Calculated properties

According to r2SCAN meta-GGA, CaNi3Ga2 (P6/mmm) has a magnitude of e²qQ/h at the Ni site of 4.16 MHz, a highest Ni NQR frequency of 2.13 MHz, a V$_{zz}$ at the Ga nucleus of -8.04 ×10²¹ V/m², a η of the EFG at Ga of 0.00, a magnitude of e²qQ/h at the Ga site of 33.2 MHz and a highest Ga NQR frequency of 16.6 MHz.

According to r2SCAN meta-GGA, Ca$_2$Pd$_6$InB (C2/m) has a magnitude of e²qQ/h at the In site of 464 MHz, a highest In NQR frequency of 77.3 MHz, a V$_{zz}$ at the B nucleus of -0.18 ×10²¹ V/m², a η of the EFG at B of 0.17, a magnitude of e²qQ/h at the B site of 0.175 MHz and a highest B NQR frequency of 0.088 MHz.

At the r2SCAN meta-GGA level, IrZn$_2$Al (I4/mmm) shows a magnitude of e²qQ/h at the Al site of 12.9 MHz and a highest Al NQR frequency of 3.86 MHz.

According to r2SCAN+rVV10, Na2ZnSiTe4 (I-42m) has a magnitude of e²qQ/h at the Zn site of 2.52 MHz, a highest Zn NQR frequency of 0.757 MHz, a V$_{zz}$ at the Si nucleus of -0.153 ×10²¹ V/m², a η of the EFG at Si of 0.00, a V$_{zz}$ at the Te nucleus of 42.1 ×10²¹ V/m² and a η of the EFG at Te of 0.57.

According to r2SCAN meta-GGA, TiTa$_3$Mo (Cm) has a magnitude of e²qQ/h at the Mo site of 0.979 MHz and a highest Mo NQR frequency of 0.260 MHz.

According to r2SCAN+U, BaMnIrO6 (P312) has a magnitude of e²qQ/h at the Mn site of 10.7 MHz, a highest Mn NQR frequency of 3.22 MHz, a V$_{zz}$ at the O nucleus of 5.61 ×10²¹ V/m², a η of the EFG at O of 0.89, a magnitude of e²qQ/h at the O site of 3.47 MHz and a highest O NQR frequency of 0.935 MHz.

At the r2SCAN+U level, Na2Mn(SO4)2 (C2/c) shows a magnitude of e²qQ/h at the Mn site of 31.6 MHz, a highest Mn NQR frequency of 9.47 MHz, a V$_{zz}$ at the S nucleus of -0.51 ×10²¹ V/m², a η of the EFG at S of 0.28, a magnitude of e²qQ/h at the S site of 0.849 MHz and a highest S NQR frequency of 0.430 MHz.

At the r2SCAN+U+rVV10 level, CsMnFeCl$_6$ (P312) shows a magnitude of e²qQ/h at the Cl site of 17.2 MHz and a highest Cl NQR frequency of 9.65 MHz.

According to r2SCAN meta-GGA, SrPd$_3$AgAu (P-6m2) has a magnitude of e²qQ/h at the Pd site of 102 MHz, a highest Pd NQR frequency of 28.5 MHz, a V$_{zz}$ at the Ag nucleus of -12.6 ×10²¹ V/m² and a η of the EFG at Ag of 0.00.

At the r2SCAN meta-GGA level, scheelite EuVO$_4$ shows a magnitude of e²qQ/h at the O site of 1.79 MHz and a highest O NQR frequency of 0.497 MHz.

According to r2SCAN meta-GGA, ZrCo$_2$Ge$_2$ (I4/mmm) has a magnitude of e²qQ/h at the Co site of 16.7 MHz, a highest Co NQR frequency of 3.58 MHz, a V$_{zz}$ at the Ge nucleus of 5.75 ×10²¹ V/m², a η of the EFG at Ge of 0.00, a magnitude of e²qQ/h at the Ge site of 27.3 MHz and a highest Ge NQR frequency of 4.54 MHz.

According to r2SCAN meta-GGA, SrSbS$_3$ (Pnma) has a magnitude of e²qQ/h at the Sb site of 97.5 MHz and a highest Sb NQR frequency of 29.3 MHz.

At the r2SCAN meta-GGA level, CaRuIrB2 (I-4m2) shows a magnitude of e²qQ/h at the Ru site of 151 MHz, a highest Ru NQR frequency of 45.2 MHz, a V$_{zz}$ at the B nucleus of 1.89 ×10²¹ V/m², a η of the EFG at B of 0.02, a magnitude of e²qQ/h at the B site of 1.85 MHz and a highest B NQR frequency of 0.926 MHz.

At the r2SCAN meta-GGA level, La$_2$MgNi$_3$Ge$_4$ (P-4m2) shows a magnitude of e²qQ/h at the Mg site of 2.35 MHz and a highest Mg NQR frequency of 0.706 MHz.

At the r2SCAN+rVV10 level, CsK$_4$CuSb$_2$ (R-3m) shows a magnitude of e²qQ/h at the Cu site of 42.6 MHz, a highest Cu NQR frequency of 21.3 MHz, a V$_{zz}$ at the Sb nucleus of 1.15 ×10²¹ V/m², a η of the EFG at Sb of 0.00, a magnitude of e²qQ/h at the Sb site of 15.1 MHz and a highest Sb NQR frequency of 4.52 MHz.

According to r2SCAN+U, ZnCoRhO$_4$ (Imma) has a magnitude of e²qQ/h at the Co site of 18.2 MHz, a highest Co NQR frequency of 3.85 MHz, a V$_{zz}$ at the Rh nucleus of -2.03 ×10²¹ V/m² and a η of the EFG at Rh of 0.57.

At the r2SCAN meta-GGA level, CaLaRu$_2$Ge$_2$ (P4mm) shows a magnitude of e²qQ/h at the La site of 20.8 MHz, a highest La NQR frequency of 4.46 MHz, a V$_{zz}$ at the Ru nucleus of 5.39 ×10²¹ V/m², a η of the EFG at Ru of 0.50, a magnitude of e²qQ/h at the Ru site of 59.9 MHz and a highest Ru NQR frequency of 17.2 MHz.

At the r2SCAN+U level, CrNbO$_4$ (I-4m2) shows a magnitude of e²qQ/h at the Nb site of 63.6 MHz and a highest Nb NQR frequency of 10.6 MHz.

According to r2SCAN+rVV10, Cs$_3$Re$_3$S$_4$I$_4$ (Fm-3m) has a magnitude of e²qQ/h at the Re site of 214 MHz, a highest Re NQR frequency of 64.1 MHz, a V$_{zz}$ at the S nucleus of 0.66 ×10²¹ V/m², a η of the EFG at S of 0.00, a magnitude of e²qQ/h at the S site of 1.11 MHz and a highest S NQR frequency of 0.554 MHz.

At the r2SCAN+rVV10 level, RbInGa$_2$Br$_8$ (P-3) shows a magnitude of e²qQ/h at the In site of 57.4 MHz, a highest In NQR frequency of 9.57 MHz, a V$_{zz}$ at the Ga nucleus of -0.48 ×10²¹ V/m², a η of the EFG at Ga of 0.00, a magnitude of e²qQ/h at the Ga site of 2.00 MHz and a highest Ga NQR frequency of 0.998 MHz.

At the r2SCAN+rVV10 level, SrPdBi (P6$_3$/mmc) shows a magnitude of e²qQ/h at the Pd site of 59.7 MHz, a highest Pd NQR frequency of 17.9 MHz, a V$_{zz}$ at the Bi nucleus of -20.6 ×10²¹ V/m², a η of the EFG at Bi of 0.00, a magnitude of e²qQ/h at the Bi site of 211 MHz and a highest Bi NQR frequency of 35.1 MHz.

At the r2SCAN+U level, BaCaWF$_7$ (P2$_1$/c) shows a magnitude of e²qQ/h at the Ca site of 1.56 MHz, a highest Ca NQR frequency of 0.318 MHz, a V$_{zz}$ at the W nucleus of -7.19 ×10²¹ V/m² and a η of the EFG at W of 0.85.

At the r2SCAN meta-GGA level, SrAuInGa2 (Imm2) shows a magnitude of e²qQ/h at the In site of 167 MHz and a highest In NQR frequency of 27.8 MHz.

At the r2SCAN meta-GGA level, Rb4IrO4 (I4/m) shows a magnitude of e²qQ/h at the O site of 4.60 MHz and a highest O NQR frequency of 1.36 MHz.